Q: What does DFT-r2SCAN give for Ge4SiC in P3m1 (-1% biaxial strain in the (0001) plane)?
A: The V/N is 18.2 Å³/atom.